DFT results

We ran BEEF-vdW on Ca3Fe2Si3O12 garnet and found that its formation enthalpy is -2.60 eV atom⁻¹. In the lab, it shows a formation enthalpy of -5763.3 kJ/mol (andradite, 298 K, calorimetry and phase equilibria).

We ran LDA on Y3UBi4 (Pm-3m) and found that its B_0 is 67 GPa.

When amorphous As21In17Se53Te9 is calculated with r2SCAN+rVV10 (remark: a learned potential made the glass), the density d is 5.12 g/cm3.

We ran r2SCAN on Hf1 P2 Sr1 (R-3m) (remark: without scattering by electrons; metallic, and in good metals electrons carry most of the heat; the lattice part leaves out scattering by electrons, so may be too high) and found that its electronic thermal conductivity at room temperature from the Wiedemann–Franz law (PBEsol) is 23.00 W/(m·K), its lattice thermal conductivity along the a axis at room temperature from the Boltzmann transport equation with r2SCAN is 8.45 W/(m·K), its κ_L along b at room temperature (r2SCAN, phonon BTE) is 8.45 W/(m·K), its κ_ph ∥ c (300 K, BTE, r2SCAN) is 6.01 W/(m·K), its κ_L (avg., isotopically pure, 300 K, r2SCAN-BTE) is 7.75 W/(m·K) and its maximum directional lattice thermal conductivity at room temperature from the Boltzmann transport equation with r2SCAN is 8.45 W/(m·K).

We ran r2SCAN on As1 Au2 Ca3 (P-3m1) (remark: metallic, and in good metals electrons carry most of the heat) and found that its Pugh's ratio B/G is 2.19, its speed of sound (longitudinal) is 3.45 km/s, its shear wave velocity is 1.84 km/s, its average sound velocity is 2.06 km/s, its Debye temperature is 213 K and its κ_L,min is 0.48 W/(m·K).

We ran HSE06 on Y2GaSi2 (C2/m) and found that its calculated E_g is 0.00 eV.

We ran r2SCAN+rVV10 on Au1 K1 Na2 S2 (Pnnm) and found that its density-of-states mass of conduction electrons is 1.9 m0, its effective density of states for electrons at room temperature is 6.5e+19 per cm³, its spacing of the two lowest CBs is 0.00 eV, its m_h is 1.6 m0, its density-of-states mass m_d* for holes is 4.2 m0 and its effective density of states for holes at room temperature is 2.1e+20 per cm³.

We ran r2SCAN+U on F8 Mn1 Sr1 Zn2 (I-4) and found that its B_0 is 79 GPa.

When indium replacing silicon at the interface between Er3Si5(0001) and Si(111) (1.3×10¹⁴ per cm²) is calculated with HSE06 (remark: an idealized interface; the same calculation in r2SCAN failed its lab check), the site energy w.r.t. the main interface site (substitutional, bulk-like Si) is 1.17 eV, the E(Si site, 3rd atomic layer of Si) − E(main interface site) is 0.61 eV, the relative energy (Si site in the 2nd Si atomic layer vs. main interface site) is 0.00 eV, the E(Si site, 2nd Er3Si5 atomic layer) − E(main interface site) is 0.10 eV and the ΔE (substituting for Si in bulk Er3Si5, relative to the main interface site) is -0.08 eV.

When gamma-barium pentafluoroaluminate is calculated with r2SCAN+rVV10, the ρ_calc is 4.69 g/cm3, the E_hull (compound itself excluded from the hull) is 9 meV per atom and the cohesive energy (E_coh) is 5.58 eV atom⁻¹. Experimentally, BaAlF5 (α, orthorhombic, P212121) has a density of 4.53 g/cm³ (powder).

We ran r2SCAN+rVV10 on Pb2ZrTiO6 (110) [perovskite (100)]/tetragonal ZrO2 (001) and found that its interfacial work of separation is 1.54 J/m^2, its minimum distance across the interface d_min is 1.94 Å and its interface dipole Δ is -1.24 eV.

When C1 Cd2 Sc2 (R-3m) is calculated with PET-OMat-S (machine-learned potential), the Voigt–Reuss–Hill shear modulus is 23.79 GPa, the VRH-averaged elastic modulus E is 63.01 GPa, the C11 is 120.6 GPa, the C12 is 47.65 GPa, the C13 is 24.95 GPa and the C33 is 106.8 GPa.

We ran PBEsol on ZrNiAl-type GdPdAl and found that its net magnetization is 2.38 μB/atom.

We ran r2SCAN on Ho4 In1 Rh1 (F-43m) and found that its mean Bader charge on holmium atoms is 1.01 e, its mean Bader charge on rhodium atoms is -2.46 e and its mean Bader charge on indium atoms is -1.53 e.

When a S(Cl) center in Ca2 Cl1 O4 V1 (Pbcm) (in the growth that favours it most) is calculated with r2SCAN with HSE06 band edges, the midgap formation energy is 1.18 eV.

We ran HSE06 on N(i) migration in anatase titanium dioxide (+3 charge state) (remark: this method missed its lab check) and found that its barrier to long-range migration in 3D is 1.78 eV.

When N1 P3 Sr6 (R-3) is calculated with r2SCAN + spin-orbit coupling (remark: The undoped crystal's own electrons and holes change the coefficient by 10 μV/K or more up to 10¹⁸ per cm³ at 900 K, and the second set's often at heavier doping and lower temperature too. Those values hang on the gap, and on giving electrons and holes the same relaxation time. r2SCAN usually makes a gap too narrow; The holes are so heavy that they may hop rather than move in bands, which the calculation assumes), the undoped thermopower at 900 K with ∇T along a is -632 uV/K and the undoped c-axis Seebeck coefficient at 900 K is -656 uV/K.

When Bi1 Ga1 Rh2 S6 (P21/m) is calculated with r2SCAN, the V_zz at the Bi nucleus is -41.3 ×10²¹ V/m², the asymmetry parameter of the electric field gradient at Bi is 0.91, the absolute value of eQV_zz/h at the bismuth nucleus is 422 MHz, the frequency of the uppermost Bi NQR line is 65.3 MHz, the V_zz at the Ga nucleus is -5.48 ×10²¹ V/m² and the asymmetry parameter of the electric field gradient at Ga is 0.91.

When P on Si's site next to Si on N's site in beta-Si3N4 (P63/m) is calculated with HSE06 (remark: P_Si–Si_N(+2) can rearrange into a lower defect; the host may rearrange around P_Si–Si_N(+2); P_Si–Si_N(0) can rearrange into a lower defect; P_Si–Si_N can rearrange into a lower defect), the (+2/0) defect level above the top of the valence band is 2.01 eV and the (+2/0) defect level below the bottom of the conduction band is 3.76 eV.

We ran r2SCAN on the (013) Ga4 Sr3 surface (Immm) (Sr termination above Ga) and found that its γ_surf is 0.74 J/m^2.

When sodium arsenide (Na3As) (P63cm) is calculated with r2SCAN, the density-of-states mass of conduction electrons is 0.10 m0, the effective density of states for electrons at room temperature is 8.2e+17 per cm³, the spacing of the two lowest CBs is 1.20 eV, the m_h is 1.8 m0, the density-of-states mass m_d* for holes is 3.9 m0 and the effective density of states for holes at room temperature is 1.9e+20 per cm³.

When Ag2 O7 V2 (C2/m) is calculated with r2SCAN, the formation enthalpy is -1.63 eV atom⁻¹.

We ran PET-OMat-S (machine-learned potential) on Hf2 O8 Pb1 Si1 (Cmm2) and found that its lowest q = 0 optical phonon frequency ν_opt (minus sign if imaginary) is 68.28 cm-1, its lattice thermal conductivity (κ_xx + κ_yy + κ_zz)/3 at room temperature is 5.182 W/(m·K) and its mean κ_lat of the monoisotopic crystal at room temperature is 5.192 W/(m·K).

We ran r2SCAN on Y2RhIrGa4 (Amm2) and found that its interband imaginary permittivity ε″ at 0.5 eV is 42, its interband imaginary permittivity ε″ at 0.75 eV is 33, its interband imaginary permittivity ε″ at 1 eV is 25, its interband imaginary permittivity ε″ at 1.25 eV is 23, its interband imaginary permittivity ε″ at 1.5 eV is 16 and its interband imaginary permittivity ε″ at 2 eV is 17.

When WVS3Se (P3m1) (+1.5% biaxial strain in the (0001) plane) is calculated with r2SCAN+D3(BJ), the lowest q = 0 optical phonon frequency ν_opt (minus sign if imaginary) is 30.20 cm-1.

When Ga1 Pd3 Sr2 (P63/mmc) is calculated with r2SCAN, the hyperbolic window width is 0.00 eV and the mean ε2 over 800–2500 nm (interband only, no Drude term) is 30.

We ran r2SCAN on Mg3 Pd7 Si4 (C2/m) and found that its interband imaginary permittivity ε″ at 0.5 eV is 61, its interband imaginary permittivity ε″ at 0.75 eV is 49, its interband imaginary permittivity ε″ at 1 eV is 44, its interband imaginary permittivity ε″ at 1.25 eV is 35, its interband imaginary permittivity ε″ at 1.5 eV is 26 and its interband imaginary permittivity ε″ at 2 eV is 18.

We ran r2SCAN on Ag2 Hf1 Zn9 (R-3m) and found that its L* (CIELAB colour) is 80, its a* coordinate in CIELAB color space is 2, its b* value is -1 and its C* value in CIELAB color space is 2.

When As2 Mn1 Sr2 (Ibam) is calculated with r2SCAN+rVV10 shifted to the HSE06 gap, the long-wavelength refractive index is 2.90, the high-frequency dielectric constant ε_∞ is 8.42, the index of refraction at 589 nm is 3.83, the Δn (long-wavelength limit) is 0.157, the birefringence at 589 nm is 0.341 and the energy at which direct absorption first reaches 1 per micrometre is 1.88 eV.

We ran r2SCAN on As1 Ni1 Rh1 (P4/nmm) and found that its shear modulus is 72 GPa and its E is 193 GPa.

When Ga2 S5 Zn2 (P-3m1) is calculated with r2SCAN+D3(BJ), the lowest q = 0 optical phonon frequency ν_opt (minus sign if imaginary) is -65.77 cm-1.

We ran r2SCAN on Ba2 Mo1 O8 W1 (I-4) and found that its average volume per atom is 16.8 Å³ per atom.